DFT results

VCrGaC (P-3m1) was studied in r2SCAN, where its zz component of the V electric-field-gradient tensor in its principal axis system equals 0.49 ×10²¹ V/m², its asymmetry parameter of the electric field gradient at V equals 0.67, its magnitude of the V quadrupole coupling constant equals 0.614 MHz, its maximum vanadium nuclear quadrupole resonance (NQR) frequency equals 0.125 MHz, its zz component of the Cr electric-field-gradient tensor in its principal axis system equals 1.20 ×10²¹ V/m² and its asymmetry parameter of the electric field gradient at Cr equals 0.38.

Within r2SCAN, Bi6SbO12 (R-3) is found to have a zz component of the Bi electric-field-gradient tensor in its principal axis system of -18.1 ×10²¹ V/m², an asymmetry parameter of the electric field gradient at Bi of 0.89, a magnitude of the Bi quadrupole coupling constant of 185 MHz, a maximum bismuth nuclear quadrupole resonance (NQR) frequency of 28.7 MHz, a zz component of the Sb electric-field-gradient tensor in its principal axis system of 1.96 ×10²¹ V/m² and an asymmetry parameter of the electric field gradient at Sb of 0.00.

Within r2SCAN+rVV10, C12H28Cl2CuN4O10 (P-1, No. 2) is found to have a zz component of the Cu electric-field-gradient tensor in its principal axis system of -0.56 ×10²¹ V/m², an asymmetry parameter of the electric field gradient at Cu of 0.91, a magnitude of the Cu quadrupole coupling constant of 3.00 MHz, a maximum copper nuclear quadrupole resonance (NQR) frequency of 1.70 MHz, a zz component of the Cl electric-field-gradient tensor in its principal axis system of 0.52 ×10²¹ V/m² and an asymmetry parameter of the electric field gradient at Cl of 0.41.

Within r2SCAN+rVV10, the strontium gold zinc antimonide Sr2Au3ZnSb4 (P-4m2, No. 115) is found to have a zz component of the Sr electric-field-gradient tensor in its principal axis system of 1.44 ×10²¹ V/m², an asymmetry parameter of the electric field gradient at Sr of 0.42, a magnitude of the Sr quadrupole coupling constant of 10.6 MHz, a maximum strontium nuclear quadrupole resonance (NQR) frequency of 1.75 MHz, a zz component of the Zn electric-field-gradient tensor in its principal axis system of -2.56 ×10²¹ V/m² and an asymmetry parameter of the electric field gradient at Zn of 0.00.

Within r2SCAN+rVV10, BSeCl (C2/m, No. 12) is found to have a zz component of the B electric-field-gradient tensor in its principal axis system of 2.35 ×10²¹ V/m², an asymmetry parameter of the electric field gradient at B of 0.10, a magnitude of the B quadrupole coupling constant of 2.31 MHz, a maximum boron nuclear quadrupole resonance (NQR) frequency of 1.16 MHz, a zz component of the Se electric-field-gradient tensor in its principal axis system of 23.9 ×10²¹ V/m² and an asymmetry parameter of the electric field gradient at Se of 0.36.

Within r2SCAN, the calcium manganese cobalt phosphide CaMnCoP2 (I-4m2, No. 119) is found to have a zz component of the P electric-field-gradient tensor in its principal axis system of -1.76 ×10²¹ V/m² and an asymmetry parameter of the electric field gradient at P of 0.31.

Within r2SCAN, Ca2RhIn8 intermetallic (P4/mmm, No. 123) is found to have a zz component of the Ca electric-field-gradient tensor in its principal axis system of 0.15 ×10²¹ V/m², an asymmetry parameter of the electric field gradient at Ca of 0.00, a magnitude of the Ca quadrupole coupling constant of 0.151 MHz, a maximum calcium nuclear quadrupole resonance (NQR) frequency of 0.032 MHz, a zz component of the Rh electric-field-gradient tensor in its principal axis system of -0.70 ×10²¹ V/m² and an asymmetry parameter of the electric field gradient at Rh of 0.00.

Tl2ReOCl5 (I4mm) was studied in r2SCAN+rVV10, where its zz component of the O electric-field-gradient tensor in its principal axis system equals -7.06 ×10²¹ V/m², its asymmetry parameter of the electric field gradient at O equals 0.00, its magnitude of the O quadrupole coupling constant equals 4.37 MHz and its maximum oxygen nuclear quadrupole resonance (NQR) frequency equals 1.31 MHz.

Within r2SCAN, Mg2Au6Zn (P42/mnm) is found to have a zz component of the Mg electric-field-gradient tensor in its principal axis system of -0.24 ×10²¹ V/m², an asymmetry parameter of the electric field gradient at Mg of 0.31, a magnitude of the Mg quadrupole coupling constant of 1.16 MHz, a maximum magnesium nuclear quadrupole resonance (NQR) frequency of 0.342 MHz, a zz component of the Zn electric-field-gradient tensor in its principal axis system of 2.66 ×10²¹ V/m² and an asymmetry parameter of the electric field gradient at Zn of 0.17.

Within r2SCAN, Yb2NCl3 (P-1, No. 2) is found to have a zz component of the N electric-field-gradient tensor in its principal axis system of 5.71 ×10²¹ V/m², an asymmetry parameter of the electric field gradient at N of 0.93, a magnitude of the N quadrupole coupling constant of 2.82 MHz and a maximum nitrogen nuclear quadrupole resonance (NQR) frequency of 2.77 MHz.

MgSi2B12 (Pnma, No. 62) was studied in r2SCAN, where its zz component of the Mg electric-field-gradient tensor in its principal axis system equals 2.13 ×10²¹ V/m², its asymmetry parameter of the electric field gradient at Mg equals 0.25, its magnitude of the Mg quadrupole coupling constant equals 10.2 MHz and its maximum magnesium nuclear quadrupole resonance (NQR) frequency equals 3.03 MHz.

Within r2SCAN, Sc4SeS3 (Cmmm, No. 65) is found to have a zz component of the Se electric-field-gradient tensor in its principal axis system of -1.46 ×10²¹ V/m² and an asymmetry parameter of the electric field gradient at Se of 0.87.